Simulation summary

crystal; space group; case; theory; remark; result
ScZrN; P6̄m2, no. 187; -; r²SCAN; -; average imaginary part of the interband relative permittivity (800–2500 nm) 34
CaMg4Sn2; P42/mnm; -; r²SCAN; -; E_f -0.34 eV atom⁻¹
SrPdBN; P4/nmm, no. 129; -; r²SCAN; -; "Pugh ratio (K/G) 1.92; P-wave velocity VP 5.51 km s⁻¹; S-wave velocity VS 3.05 km s⁻¹; average speed of sound 3.40 km s⁻¹; Debye temperature 412 K; minimum lattice contribution to the thermal conductivity 1.1 W m-1 K-1"
TaPdZn2; P4/mmm; -; r²SCAN; -; density of states at the Fermi level 0.37 per eV per atom
ordered Sn₀.₂₅Ge₀.₂₅Si₀.₅; I4̄2d, no. 122; electrons; HSE06 + spin-orbit coupling; -; "Seebeck coefficient at 600 K and a carrier concentration of 1e+18 cm⁻³ -581 μV K⁻¹; Seebeck coefficient at 600 K and a carrier concentration of 1e+19 cm⁻³ -386 μV K⁻¹; Seebeck coefficient at 600 K and a carrier concentration of 1e+20 cm⁻³ -211 μV K⁻¹; Seebeck coefficient at 600 K and a carrier concentration of 1e+21 cm⁻³ -94 μV K⁻¹"
ordered In₀.₅Al₀.₅N; Pmc2₁, no. 26; aluminum-site vacancy (VAl); r2SCAN with HSE06 band edges; -; "zero-phonon line for electron capture in charge state +3 1.58 eV; reorganisation energy λ for electron capture by a centre of charge +3 0.52 eV; average phonon energy for electron capture in charge state +3 76 meV; classical electron capture barrier for charge state +3 0.54 eV; emission peak energy for radiative electron capture in charge state +3 1.06 eV; emission FWHM at 300 K for electron capture in charge state +3 0.49 eV"
CsUO₃Br; P2₁/m, no. 11; -; r2SCAN+rVV10; -; elastic constant C46 1.9 GPa
wurtz-stannite Li₂CdSnS₄; -; nitrogen atom occupying a sulfur lattice site (NS), at (0, 0.68, 0.63), Wyckoff 2a; r2SCAN with HSE06 band edges; -; "triple donor level (3+/2+) above Ev 0.17 eV; triple donor level (3+/2+) below Ec 2.90 eV; acceptor level (0/-) above Ev 1.40 eV; acceptor level (0/-) below Ec 1.66 eV"
Na₂BaMg(PO₄)₂; P3̄, no. 147; holes; HSE06 + spin-orbit coupling; -; "maximum S²σ/τ at 300 K 24 ×10¹⁰ W/(m K² s); maximum S²σ/τ at 600 K 31 ×10¹⁰ W/(m K² s); maximum S²σ/τ at 900 K 31 ×10¹⁰ W/(m K² s)"
CuMg₁₄AlO₁₆(001); Pmmm, no. 47; -; r²SCAN; may be polar; surface energy 1.11 J/m2
LaRh₃GaB; Cmcm, no. 63; -; r²SCAN; -; density of states at the Fermi level 0.16 per eV per atom
Ba₅Bi₂; C2/c, no. 15; -; r2SCAN+rVV10; -; "electron effective mass at 8° from the a axis 1.1 m₀; effective electron mass in the b direction 1.5 m₀; me* at 8° from the ab-plane normal 2.1 m₀"
BaNbO₃ (100)/MgO (100) junction; -; -; r2SCAN+rVV10; this method failed a lab check: work of separation; work of interfacial separation 2.28 J/m2
pyrochlore thulium titanate; -; oxygen self-interstitial (Oᵢ), under the most favorable growth conditions for the defect; r2SCAN with HSE06 band edges; further charges may be stable; ΔHf (EF = E_VBM + Eg/2) 0.73 eV
Fm-3m SrF2(110) on Pm-3m KMnF3(110); -; -; r2SCAN+rVV10 with HSE06 band edges; -; "VBM of SrF₂ relative to KMnF₃ -2.67 eV; CBM of SrF₂ relative to KMnF₃ 1.32 eV"
ZrIr4Ga3; P4/mmm; -; r²SCAN; -; "interband ε2 at 3 eV 19; interband ε2 at 5 eV 11"
ordered NiGe₀.₇₅Si₀.₂₅(102̄); P2₁/m, no. 11; without spin polarization; r²SCAN; -; surface energy 1.56 J/m2
TiCuSi; P6̄2m, no. 189; -; r²SCAN; -; "mean atoms-in-molecules (AIM) charge on Ti 1.33 e; mean atoms-in-molecules (AIM) charge on Cu -0.42 e; mean atoms-in-molecules (AIM) charge on Si -0.91 e"
HfTiB4; P6/mmm; -; PBEsol + spin-orbit coupling; -; "ħω_p,a 4.2 eV; Drude plasma energy ħω_p in the c direction 3.6 eV"
Ti₃N₂; C2/m, no. 12; without spin polarization; r²SCAN; -; "calculated density 5.09 g/cm3; energy of cohesion 6.36 eV atom⁻¹; DOS(EF) 0.445 per eV per atom"
NaNb₁₅N₁₆; Fmm2, no. 42; -; r²SCAN; -; E_f -1.25 eV atom⁻¹
Ni₂Sc₂O₇; Fd3̄m, no. 227; scandium-site vacancy (VSc); HSE; further charges may be stable; "triple acceptor level (2-/3-) above Ev 1.18 eV; triple acceptor level (2-/3-) below Ec 0.82 eV"
Rh₂UO₆; P4₂/mnm, no. 136; 300 K; r²SCAN; -; "median phonon mean free path for heat conduction 78 nm; median group velocity of heat-carrying phonons 2.8 km s⁻¹; thermal-conductivity-weighted median phonon lifetime 24 ps"
BaNiO₂; Cmcm, no. 63; -; r2SCAN+U; -; "mean Ba Bader volume 24.0 Å3; mean Ni Bader volume 12.3 Å3; mean O Bader volume 13.2 Å3"
MnSb2F12; P-1; -; r2SCAN+U+rVV10; -; "minimum Sb–F interatomic distance 1.85 Å; minimum Mn–F interatomic distance 2.12 Å"
MgAs₂; I4₁22, no. 98; -; r2SCAN + spin-orbit coupling; -; "S (undoped, τ ∝ 1/DOS, 600 K) -862 μV K⁻¹; S (undoped, τ ∝ 1/DOS, 900 K) -587 μV K⁻¹"
HfMo2S8; P-3m1; -; rVV10; -; lowest optical phonon frequency at Γ (imaginary shown as negative) -30.04 cm-1
Ba₂Ag(BO₃)₂; C2/m, no. 12; -; r²SCAN; -; "Vzz(Ag) 10.3 ×10²¹ V/m²; (Vxx − Vyy)/Vzz at the Ag site 0.46; Vzz(Ba) 8.41 ×10²¹ V/m²; (Vxx − Vyy)/Vzz at the Ba site 0.17; magnitude of e²qQ/h at the Ba site 48.0 MHz; highest ν_NQR(Ba) 24.1 MHz"
Mg₂Ni₃O₈; C2/m, no. 12; -; GW (G₀W₀@r2SCAN); -; "theoretical min. direct gap 2.11 eV; VBM quasiparticle weight Z 0.66; quasiparticle residue at the bottom of the conduction band 0.67"
Pu₂I₅; C2/c, no. 15; -; r2SCAN+U; -; "μ0M 0.47 T; DOS spin polarization at EF 100 %"
Sr₄Pd₃Zn; Pmm2, no. 25; -; r²SCAN; -; "4d orbital population per Pd atom (occupied states) 9.7; barycentre of the filled part of the Pd 4d band referenced to the Fermi energy -2.65 eV; 3d orbital population per Zn atom (occupied states) 10; barycentre of the filled part of the Zn 3d band referenced to the Fermi energy -7.45 eV"
trimanganese silicide(100); Pmmn, no. 59; 8.2 Å slab; GGA-PBEsol; doubtful; E_vac − EF 4.80 eV